We ran DFT-PBEsol on Li5PO (space group P4/mmm) and found that its unit cell volume (Z = 1) is 76.71 Å³.
We ran SevenNet-0 (machine-learned potential) on intermetallic V3Cr3Pd2 (space group R32) and found that its unit cell volume (hexagonal axes) is 317.7 Å³, its number of atoms in the cell is 24 and its volume per atom is 13.24 Å³.
We ran DFT-r2SCAN on KLaSSe (space group R3m) and found that its unit cell volume (hexagonal axes, 12 atoms) is 369.2 Å³.
We ran DFT-r2SCAN on W2MoO9 (space group Cmmm) and found that its unit cell volume is 357.9 Å³ and its number of atoms in the cell is 24.
When the titanium iridium oxide TiIr2O7 (space group P2_1) is calculated with r2SCAN+rVV10, the volume of the conventional unit cell is 881.6 Å³ and the number of formula units Z is 8.
When YInSb2O8 (space group P-31m) is calculated with DFT-HSE06, the unit cell volume is 462.6 Å³ and the number of formula units Z is 3.
When the copper molybdenum oxide CuMoO4 (space group P-1) is calculated with r2SCAN+U, the unit-cell volume (Z = 2) is 144.5 Å³.
We ran r2SCAN+SOC on AgHg2Ga (space group R3m) and found that its conventional cell volume (hexagonal axes, Z = 3) is 245.1 Å³.
When Ba2Mg(BO3)2 (space group R-3m) is calculated with DFT-r2SCAN, the cell volume V (hexagonal axes) is 410.8 Å³ and the number of atoms in the cell is 33.
When the indium gallium antimonide In3GaSb4 (space group P-43m) is calculated with r2SCAN+rVV10, the conventional cell volume is 252.2 Å³ and the number of formula units Z is 1.
When Ta2Mo3Ni (space group R-3m) is calculated with DFT-HSE06, the cell volume V (hexagonal axes, Z = 3) is 281.9 Å³ and the volume per atom is 15.66 Å³.
We ran DFT-PBE on the scandium gallium aluminum nitride ScGa2AlN4 (space group Cm) and found that its cell volume is 195.1 Å³ and its number of formula units Z is 2.
We ran PET-OMat-S (machine-learned potential) on intermetallic Ni4Hg3Sn3 (space group P2/m) and found that its volume of the conventional unit cell (10 atoms) is 183.0 Å³.
When Ag4CdGe2S7 (space group Cc) is calculated with DFT-HSE06, the unit cell volume (56 atoms) is 1289 Å³ and the volume per atom is 23.02 Å³.
When the titanium manganese nitride Ti4Mn4N (space group P4/mmm) is calculated with DFT-r2SCAN, the cell volume (9 atoms) is 123.8 Å³ and the volume per atom is 13.75 Å³.
When In2PAs (space group R3m) is calculated with PET-OMAD-S (machine-learned potential), the conventional cell volume (hexagonal axes) is 321.5 Å³ and the number of formula units Z is 3.